Computed values

Calculations on Y2FeO5 (Pnma) (at 600 K) with r2SCAN+U yield a cubic forces at classical thermal displacements percent of harmonic of 23, a four phonon percent of heat carrying phonons scattering of 7 and a tunnelling percent of conductivity of 21.
Calculations on monoclinic SrFe2Se4O12 (P2/m, no. 10) (at a temperature of 600 K) with r2SCAN+U yield a cubic forces at classical thermal displacements percent of harmonic of 22, a four phonon percent of heat carrying phonons scattering of 22 and a tunnelling percent of conductivity of 27.
Calculations on monoclinic LaP5O14 (P21/c, no. 14) (at a temperature of 300 K) with DFT-r2SCAN yield a cubic forces at classical thermal displacements percent of harmonic of 13.
With r2SCAN+rVV10, we obtain for Ag6TaVS8 (P-4m2) (at 300 K) a cubic forces at classical thermal displacements percent of harmonic of 21, a four phonon percent of heat carrying phonons scattering of 40 and a tunnelling percent of conductivity of 9.
Calculations on rhombohedral NiPtB2O6 (R-3, no. 148) (at a temperature of 600 K) with r2SCAN+U yield a cubic forces at classical thermal displacements percent of harmonic of 17, a four phonon percent of heat carrying phonons scattering of 7 and a tunnelling percent of conductivity of 2.
With DFT-r2SCAN, we obtain for orthorhombic LaS2 (at a temperature of 600 K) a cubic forces at classical thermal displacements percent of harmonic of 24, a four phonon percent of heat carrying phonons scattering of 9 and a tunnelling percent of conductivity of 17.
Calculations on triclinic Ga2BaGeS6 (P1, no. 1) (at a temperature of 300 K) with DFT-r2SCAN yield a cubic forces at classical thermal displacements percent of harmonic of 17, a four phonon percent of heat carrying phonons scattering of 14 and a tunnelling percent of conductivity of 14.
Calculations on monoclinic WScN3 (P21/m, no. 11) (at a temperature of 600 K) with DFT-r2SCAN yield a cubic forces at classical thermal displacements percent of harmonic of 18, a four phonon percent of heat carrying phonons scattering of 6 and a tunnelling percent of conductivity of 5.
With DFT-r2SCAN, we obtain for rhombohedral VCu3TeS3 (R3m, no. 160) (at a temperature of 600 K) a cubic forces at classical thermal displacements percent of harmonic of 28, a four phonon percent of heat carrying phonons scattering of 20 and a tunnelling percent of conductivity of 2.
Calculations on Ba5Sm8Mn4O21 (I4/m) (at 600 K) with r2SCAN+U yield a cubic forces at classical thermal displacements percent of harmonic of 21, a four phonon percent of heat carrying phonons scattering of 22 and a tunnelling percent of conductivity of 48.
With r2SCAN+rVV10, we obtain for orthorhombic Au2BaGeS4 (I222, no. 23) (at a temperature of 300 K) a cubic forces at classical thermal displacements percent of harmonic of 20, a four phonon percent of heat carrying phonons scattering of 12 and a tunnelling percent of conductivity of 5.
Calculations on monoclinic BaAsS3 (P21/c, no. 14) (at a temperature of 600 K) with r2SCAN+rVV10 yield a cubic forces at classical thermal displacements percent of harmonic of 25, a four phonon percent of heat carrying phonons scattering of 16 and a tunnelling percent of conductivity of 22.
Calculations on tetragonal SnGa2MgAs4 (I-42m, no. 121) (at a temperature of 600 K) with r2SCAN+rVV10 yield a cubic forces at classical thermal displacements percent of harmonic of 25, a four phonon percent of heat carrying phonons scattering of 18 and a tunnelling percent of conductivity of 2.
Calculations on orthorhombic PdNa2Se2 (Cmc21, no. 36) (at a temperature of 300 K) with DFT-r2SCAN yield a cubic forces at classical thermal displacements percent of harmonic of 24, a four phonon percent of heat carrying phonons scattering of 16 and a tunnelling percent of conductivity of 10.
Calculations on monoclinic Mn2Ba2As2O (C2/m, no. 12) (at a temperature of 300 K) with DFT-r2SCAN yield a cubic forces at classical thermal displacements percent of harmonic of 20, a four phonon percent of heat carrying phonons scattering of 13 and a tunnelling percent of conductivity of 3.
Calculations on tetragonal ordered Al2CSe0.5S0.5 (I-4, no. 82) (at a temperature of 300 K) with DFT-r2SCAN yield a cubic forces at classical thermal displacements percent of harmonic of 14, a four phonon percent of heat carrying phonons scattering of 4 and a tunnelling percent of conductivity of 0.00.
Calculations on orthorhombic Ta2MnO6 (Pbcn, no. 60) (at a temperature of 300 K) with r2SCAN+U yield a cubic forces at classical thermal displacements percent of harmonic of 15, a four phonon percent of heat carrying phonons scattering of 3 and a tunnelling percent of conductivity of 9.
Calculations on PuBr3-type DyCl3 (at a temperature of 300 K) with r2SCAN+rVV10 yield a cubic forces at classical thermal displacements percent of harmonic of 17, a four phonon percent of heat carrying phonons scattering of 7 and a tunnelling percent of conductivity of 4.
Calculations on trigonal IrNiTeO6 (P-31c, no. 163) (at a temperature of 600 K) with r2SCAN+U yield a cubic forces at classical thermal displacements percent of harmonic of 18, a four phonon percent of heat carrying phonons scattering of 6 and a tunnelling percent of conductivity of 8.
With r2SCAN+rVV10, we obtain for triclinic InPSe3S (P1, no. 1) (at a temperature of 300 K) a cubic forces at classical thermal displacements percent of harmonic of 17, a four phonon percent of heat carrying phonons scattering of 14 and a tunnelling percent of conductivity of 1.
Calculations on cubic In2MnO4 (Fd-3m, no. 227) (at a temperature of 600 K) with r2SCAN+U yield a cubic forces at classical thermal displacements percent of harmonic of 25, a four phonon percent of heat carrying phonons scattering of 10 and a tunnelling percent of conductivity of 5.
With r2SCAN+U, we obtain for NiScGaO4 (Imma) (at 300 K) a cubic forces at classical thermal displacements percent of harmonic of 17, a four phonon percent of heat carrying phonons scattering of 4 and a tunnelling percent of conductivity of 2.
With r2SCAN+rVV10, we obtain for tetragonal CeKSe4 (P4/nbm, no. 125) (at a temperature of 300 K) a cubic forces at classical thermal displacements percent of harmonic of 22, a four phonon percent of heat carrying phonons scattering of 8 and a tunnelling percent of conductivity of 8.
Calculations on orthorhombic GaLaO3 (at a temperature of 300 K) with DFT-r2SCAN yield a cubic forces at classical thermal displacements percent of harmonic of 14, a four phonon percent of heat carrying phonons scattering of 9 and a tunnelling percent of conductivity of 13.
With DFT-r2SCAN, we obtain for Y6SeO12 (R-3) (at 300 K) a cubic forces at classical thermal displacements percent of harmonic of 13, a four phonon percent of heat carrying phonons scattering of 4 and a tunnelling percent of conductivity of 7.
Calculations on rhombohedral Mn3NiMgO8 (R-3m, no. 166) (at a temperature of 300 K) with r2SCAN+U yield a cubic forces at classical thermal displacements percent of harmonic of 13, a four phonon percent of heat carrying phonons scattering of 3 and a tunnelling percent of conductivity of 2.
Calculations on rhombohedral MgTe (R3m, no. 160) (at a temperature of 300 K) with r2SCAN+rVV10 yield a cubic forces at classical thermal displacements percent of harmonic of 23, a four phonon percent of heat carrying phonons scattering of 20 and a tunnelling percent of conductivity of 1.
Calculations on β-TeO2 (Pbca, no. 61) (at a temperature of 300 K) with r2SCAN+rVV10 yield a cubic forces at classical thermal displacements percent of harmonic of 15, a four phonon percent of heat carrying phonons scattering of 9 and a tunnelling percent of conductivity of 6.
Calculations on Ba3MgPt2O9 (P63/mmc) (at 300 K) with DFT-r2SCAN yield a cubic forces at classical thermal displacements percent of harmonic of 16, a four phonon percent of heat carrying phonons scattering of 10 and a tunnelling percent of conductivity of 9.
Calculations on hexagonal Nd3WO9B (P63, no. 173) (at a temperature of 300 K) with DFT-r2SCAN yield a cubic forces at classical thermal displacements percent of harmonic of 14, a four phonon percent of heat carrying phonons scattering of 7 and a tunnelling percent of conductivity of 15.
Calculations on thortveitite-type V2Cd2O7 (at a temperature of 300 K) with DFT-r2SCAN yield a cubic forces at classical thermal displacements percent of harmonic of 16, a four phonon percent of heat carrying phonons scattering of 19 and a tunnelling percent of conductivity of 16.
Calculations on cubic Cr2AuSe4 (Fd-3m, no. 227) (at a temperature of 600 K) with DFT-r2SCAN yield a cubic forces at classical thermal displacements percent of harmonic of 29, a four phonon percent of heat carrying phonons scattering of 19 and a tunnelling percent of conductivity of 13.